Calculated properties

| Formula | Space group | Method | Centre of the most intense infrared absorption band [1/cm] | Highest infrared intensity among the vibrational modes [km/mol] | Total IR intensity [km/mol] | Highest polar longitudinal optical phonon frequency [1/cm] |
|---|---|---|---|---|---|---|
| trigonal SnCaTeO6 | P-31c, no. 163 | r2SCAN | 531 | 2370 | 5540 | 719 |